DFT results

## KBiTi2O6 (space group R3)
HSE06, of the electrons alone, at long wavelengths results
birefringence: 0.245
refr. index: 2.270